DFT results

We ran r2SCAN+rVV10 on La₄SnS₃ [I4/mmm, #139] and found that its 5d-projected local density of states at the Fermi level per eV per lanthanum atom is 0.53, its 4f-projected local density of states at the Fermi level per eV per lanthanum atom is 0.12, its 5s-projected local density of states at the Fermi level per eV per tin atom is 0.005, its 5p-projected local density of states at the Fermi level per eV per tin atom is 0.27 and its 3p-projected local density of states at the Fermi level per eV per sulfur atom is 0.043.
When Y₄SnTe₂Se [P2/m, #10] is calculated with r2SCAN+rVV10, the 4d-projected local density of states at the Fermi level per eV per yttrium atom is 0.60, the 5s-projected local density of states at the Fermi level per eV per tin atom is 0.004, the 5p-projected local density of states at the Fermi level per eV per tin atom is 0.12, the 5s-projected local density of states at the Fermi level per eV per tellurium atom is 0.004, the 5p-projected local density of states at the Fermi level per eV per tellurium atom is 0.078 and the 4p-projected local density of states at the Fermi level per eV per selenium atom is 0.046.
When LaPtAl₂ [Cmcm, #63] is calculated with r²SCAN, the 5d-projected local density of states at the Fermi level per eV per lanthanum atom is 0.66, the 4f-projected local density of states at the Fermi level per eV per lanthanum atom is 0.061, the 5d-projected local density of states at the Fermi level per eV per platinum atom is 0.14 and the 3p-projected local density of states at the Fermi level per eV per aluminum atom is 0.30.
We ran r²SCAN on SrYPd2P2 [P-3m1] and found that its 4d-projected local density of states at the Fermi level per eV per strontium atom is 0.095, its 4d-projected local density of states at the Fermi level per eV per yttrium atom is 0.21, its 4d-projected local density of states at the Fermi level per eV per palladium atom is 0.18 and its 3p-projected local density of states at the Fermi level per eV per phosphorus atom is 0.24.
When ScZr₂TaC₄ [P2/m, #10] is calculated with r²SCAN, the 3d-projected local density of states at the Fermi level per eV per scandium atom is 0.070, the 4d-projected local density of states at the Fermi level per eV per zirconium atom is 0.091, the 5d-projected local density of states at the Fermi level per eV per tantalum atom is 0.11 and the 2p-projected local density of states at the Fermi level per eV per carbon atom is 0.17.
When LaRh₂GaSb [P4/nmm, #129] is calculated with r²SCAN, the 5d-projected local density of states at the Fermi level per eV per lanthanum atom is 1.03, the 4f-projected local density of states at the Fermi level per eV per lanthanum atom is 0.11, the 4d-projected local density of states at the Fermi level per eV per rhodium atom is 0.80, the 4s-projected local density of states at the Fermi level per eV per gallium atom is 0.039, the 4p-projected local density of states at the Fermi level per eV per gallium atom is 0.84 and the 5s-projected local density of states at the Fermi level per eV per antimony atom is 0.027.
We ran r²SCAN on Ca₂Pd₃ZnAl₄ [P4̄m2, #115] and found that its 3d-projected local density of states at the Fermi level per eV per calcium atom is 0.46, its 4d-projected local density of states at the Fermi level per eV per palladium atom is 0.21, its 3d-projected local density of states at the Fermi level per eV per zinc atom is 0.014 and its 3p-projected local density of states at the Fermi level per eV per aluminum atom is 0.60.
We ran r²SCAN on Sr₂NiIrZn₆ [R3̄m, #166] and found that its 4d-projected local density of states at the Fermi level per eV per strontium atom is 0.66, its 3d-projected local density of states at the Fermi level per eV per nickel atom is 0.41, its 5d-projected local density of states at the Fermi level per eV per iridium atom is 0.38 and its 3d-projected local density of states at the Fermi level per eV per zinc atom is 0.009.
When Sr₂RhAs [P2₁/m, #11] is calculated with r2SCAN+rVV10, the 4d-projected local density of states at the Fermi level per eV per strontium atom is 0.067, the 4d-projected local density of states at the Fermi level per eV per rhodium atom is 0.10, the 4s-projected local density of states at the Fermi level per eV per arsenic atom is 0.004 and the 4p-projected local density of states at the Fermi level per eV per arsenic atom is 0.082.
When PdGeTe [Pca2₁, #29] is calculated with r²SCAN, the 4d-projected local density of states at the Fermi level per eV per palladium atom is 0.060, the 4s-projected local density of states at the Fermi level per eV per germanium atom is 0.021, the 4p-projected local density of states at the Fermi level per eV per germanium atom is 0.11, the 5s-projected local density of states at the Fermi level per eV per tellurium atom is 0.007 and the 5p-projected local density of states at the Fermi level per eV per tellurium atom is 0.21.
We ran r²SCAN on CaRhSi [P2₁/c, #14] and found that its 3d-projected local density of states at the Fermi level per eV per calcium atom is 0.19, its 4d-projected local density of states at the Fermi level per eV per rhodium atom is 0.31 and its 3p-projected local density of states at the Fermi level per eV per silicon atom is 0.27.
When Mg₈Rh₂Ag [Cmmm, #65] is calculated with r²SCAN, the 4d-projected local density of states at the Fermi level per eV per rhodium atom is 0.60 and the 4d-projected local density of states at the Fermi level per eV per silver atom is 0.027.